molybdenum/cadmium selenide (10-10) interface by r²SCAN with HSE06 band edges (remark: this method failed a lab check: a barrier's change between two contacts on one III–V crystal; this method failed a lab check: a barrier's change between two nitrides or other such compounds on Si or Ge) => n-type barrier height -0.43 eV, p-type barrier height 1.84 eV
NaCl-type thorium monophosphide (100) on a t-ZrO2(001) substrate by r²SCAN+rVV10 with HSE06 band edges (remark: this method failed a lab check: a barrier's change between two metals on one substrate) => n-type barrier height 0.83 eV, p-type barrier height 4.86 eV
vanadium disilicide/H-terminated diamond(110) interface by r²SCAN with HSE06 band edges (remark: this method failed its lab check) => n-type barrier height 4.98 eV, p-type barrier height 0.32 eV
barium monosilicide/aluminum nitride (000-1) interface by r²SCAN with HSE06 band edges (remark: this method failed its lab check) => n-type barrier height 2.89 eV, p-type barrier height 2.72 eV
Pt in place of Ti at the interface of C49-TiSi2(010) on Si0.5Ge0.5(001), 1.62×10¹⁴ per cm² by HSE06 hybrid DFT (remark: another sort of site lies lower; an idealized interface; the same calculation in r2SCAN failed its lab check) => Φ_Bn 0.75 eV, Φ_Bp 0.18 eV
monolayer MoSi2N4 on CuZn(110) by r²SCAN+rVV10 with HSE06 band edges (remark: this method failed a lab check: a barrier's change between two contacts, against spectra) => n-type barrier height 0.864 eV, p-type barrier height 1.51 eV
calcium zirconate (001) (orthorhombic perovskite structure) covered by iridium(001) by r²SCAN+rVV10 with HSE06 band edges => n-type barrier height 2.51 eV
hexagonal chromium aluminum carbide (0001) on a stannite-type Cu2CdGeTe4(110) substrate by r²SCAN+rVV10 with HSE06 band edges (remark: this method failed a lab check: a barrier's change between two metals on one substrate) => n-type barrier height 0.10 eV, p-type barrier height 0.42 eV
hexagonal molybdenum phosphide (10-10) on an orthorhombic antimony selenide (100) substrate by r²SCAN+rVV10 with HSE06 band edges (remark: this method failed a lab check: a barrier's change between two metals on one substrate) => n-type barrier height 0.314 eV, p-type barrier height 1.03 eV
cubic SrPd2(110) on a cubic ceria(110) substrate by r²SCAN+rVV10 with HSE06 band edges (remark: this method failed a lab check: a barrier's change between two metals on one substrate) => n-type barrier height 0.74 eV, p-type barrier height 2.74 eV
Zr5Si3/silicon(100) interface, with Pt segregated at the interface by r²SCAN with HSE06 band edges (remark: this method failed a lab check: a barrier's change on adding atoms) => n-type barrier height 0.368 eV, p-type barrier height 0.751 eV
rock-salt niobium nitride (100) on a rhombohedral ZnPtF6(11-20) substrate by r²SCAN+rVV10 with HSE06 band edges (remark: this method failed a lab check: a barrier's change between two metals on one substrate) => n-type barrier height 0.647 eV, p-type barrier height 3.62 eV
hexagonal strontium(10-10) on a cubic indium phosphide (111)A substrate, lattice match 2 by r²SCAN+rVV10 with HSE06 band edges (remark: this method failed a lab check: a barrier's change between two metals on one substrate) => n-type barrier height 0.486 eV, p-type barrier height 0.896 eV
nickel/3C-SiC(110) interface by r²SCAN with HSE06 band edges (remark: this method failed its lab check) => n-type barrier height 0.74 eV, p-type barrier height 1.48 eV; vs measured: Ni on SiC (3C): Schottky barrier for electrons 0.54 eV ((100) face, grown on 3C-SiC, C-V); Ni on SiC (4H): Schottky barrier for holes 1.56 eV (1.2e+16 carriers per cm³, 300 K, p-type, C-V)
magnesium oxide (110) (rock salt structure) covered by aluminum(111) by r²SCAN+rVV10 with HSE06 band edges => n-type barrier height 2.19 eV
lanthanum oxyorthosilicate (100) (X1 oxyorthosilicate structure) covered by gold(111) by r²SCAN+rVV10 with HSE06 band edges => n-type barrier height 3.74 eV
Pm-3m FeNi3(110) on Pm-3m RbMnF3(110) by r²SCAN+rVV10 with HSE06 band edges (remark: this method failed a lab check: a barrier's change between two metals on one substrate) => n-type barrier height 3.52 eV, p-type barrier height 1.97 eV
Im-3m W(110) on Pnma CaSnO3(010), fit 3 by r²SCAN+rVV10 with HSE06 band edges (remark: this method failed a lab check: a barrier's change between two metals on one substrate) => n-type barrier height 0.978 eV, p-type barrier height 3.23 eV
I4/mmm MoSi2(001) on P42/mnm MnF2(100) by r²SCAN+rVV10 with HSE06 band edges (remark: this method failed a lab check: a barrier's change between two metals on one substrate) => n-type barrier height 2.38 eV, p-type barrier height 2.44 eV
alumina(0001) (corundum structure) covered by platinum(001) by r²SCAN+rVV10 with HSE06 band edges => n-type barrier height 5.88 eV
monoclinic tantalum trisulfide (10-2) on a cubic rubidium chloride (100) substrate by r²SCAN+rVV10 with HSE06 band edges (remark: this method failed a lab check: a barrier's change between two metals on one substrate) => n-type barrier height 3.73 eV, p-type barrier height 2.56 eV
titanium(10-10) contact to gallium telluride monolayer by r²SCAN+rVV10 with HSE06 band edges (remark: the sheet didn't stay whole; this method failed a lab check: a barrier's change between two contacts, against spectra) => n-type barrier height 1.272 eV, p-type barrier height 0.85 eV
amorphous Al0.7Ta0.3O1.8 on GaN by r²SCAN with hybrid band edges (remark: a learned potential made the glass; this method failed a lab check: barrier for electrons) => conduction-band offset ΔE_c (Al0.7Ta0.3O1.8 relative to GaN) 2.195 eV
tetragonal Hf2Ge(101) on a cubic gallium phosphide (110) substrate by r²SCAN+rVV10 with HSE06 band edges (remark: this method failed a lab check: a barrier's change between two metals on one substrate) => n-type barrier height 1.30 eV, p-type barrier height 0.91 eV
body-centered cubic sodium(110) on a rhombohedral KErS2(10-14) substrate by r²SCAN+rVV10 with HSE06 band edges (remark: this method failed a lab check: a barrier's change between two metals on one substrate; 4f levels left out) => n-type barrier height 0.207 eV, p-type barrier height 2.99 eV
zirconium disilicide/c-BN(110) interface by r²SCAN with HSE06 band edges (remark: this method failed its lab check) => n-type barrier height 2.65 eV, p-type barrier height 3.13 eV
monoclinic CuAl(001) on a rhombohedral RbTbS2(10-14) substrate by r²SCAN+rVV10 with HSE06 band edges (remark: this method failed a lab check: a barrier's change between two metals on one substrate; 4f levels left out) => n-type barrier height 0.893 eV, p-type barrier height 2.23 eV
orthorhombic V2B3(010) on an orthorhombic AlGaN2(010) [wurtzite (10-10)] substrate by r²SCAN+rVV10 with HSE06 band edges (remark: this method failed a lab check: a barrier's change between two metals on one substrate) => n-type barrier height 1.92 eV, p-type barrier height 2.47 eV
lanthanum gallate (100) (orthorhombic perovskite structure) covered by indium(101) by r²SCAN+rVV10 with HSE06 band edges => n-type barrier height 1.83 eV
hexagonal cobalt(10-10) on a β-BaCu4S3(010) substrate by r²SCAN+rVV10 with HSE06 band edges (remark: this method failed a lab check: a barrier's change between two metals on one substrate) => n-type barrier height -0.0460 eV, p-type barrier height 0.912 eV
Ni2Si on SiGe(110) by r²SCAN with HSE06 band edges => n-type barrier height 0.46 eV, p-type barrier height 0.58 eV
hexagonal AuSn(10-11) on a cubic indium antimonide (100) substrate by r²SCAN+rVV10 with HSE06 band edges (remark: this method failed a lab check: a barrier's change between two metals on one substrate) => n-type barrier height -0.09 eV